DFT results

Calculations on Sr2RhAuN (P4/mmm) with r²SCAN yield a shear modulus of 37.3 GPa, a modulus of elasticity of 96.0 GPa, a Poisson's ratio ν of 0.29, a mass per unit volume of 7.41 g/cm³, a bulk modulus under hydrostatic loading of 67.7 GPa and a universal anisotropic index of 1.9. With r2SCAN with spin–orbit coupling, we obtain for SrCdP2O7 (P21/c) a SOC-induced valence-band spin splitting of 0.00 meV, a linear spin-splitting coefficient for holes of 0.00 eV Å, a conduction-band spin splitting of 0.00 meV and a CB spin-splitting coefficient α of 0.00 eV Å.